Simulation summary

DFT (r2SCAN) run on HfTaB4 in Cmcm, interstitial H finished: binding energy of one added H atom = -2.35 eV, volume that one added H atom takes up = 2.8 Å³, change of the cell's net moment with one H atom added = 0.00 μB